Calculated properties

PW91 gives A15 triniobium aluminide a volume of the unit cell (Z = 2) of 141.9 Å³ and a volume per atom of 17.74 Å³.